First-principles data

We ran optB88-vdW on LaIn3 (Pm-3m, No. 221) and found that its unit cell volume (4 atoms) is 109.7 Å³.

We ran r²SCAN on Na2LiInP2 (Ibam) and found that its unit cell volume is 508.8 Å³, its number of formula units Z is 4 and its volume per atom is 21.20 Å³.